Calculated properties

LiPaP₂ (I4₁/amd, No. 141); HSE06 with spin-orbit coupling; ΔEg (smallest vertical gap minus band gap, HSE06 with SOC): 0.64 eV; SOC-induced band gap narrowing (HSE06): 0.02 eV